DFT-r2SCAN predicts that trirutile Al2TeO6 has a cell volume V (Z = 2) of 173.2 Å³.
AM05 gives CaAu3B (No. 99) a cell volume V of 86.45 Å³, a number of formula units Z of 1 and a volume per atom of 17.29 Å³.
DFT-PBEsol predicts that Hf3ZrSi2Te2 (No. 156) has a cell volume V of 168.3 Å³ and a number of atoms in the cell of 8.
HSE12s gives La3Pt2CuIn3 (P-62m) a cell volume V (Z = 1) of 215.6 Å³ and a volume per atom of 23.95 Å³.
r²SCAN+rVV10 gives cristobalite-type BAsO4 a cell volume V of 134.0 Å³ and a number of atoms in the cell of 12.
DFT-PBEsol predicts that CaPd2AgZn2 (P-3m1) has a cell volume V of 106.0 Å³ and a number of atoms in the cell of 6.
DFT-r2SCAN predicts that BaHf5Sn3 (No. 12) has a cell volume V (Z = 16) of 3758 Å³ and a volume per atom of 26.10 Å³.
PET-OMAD-S (machine-learned potential) predicts that VGe2 (No. 70) has a cell volume V of 341.8 Å³ and a number of atoms in the cell of 24.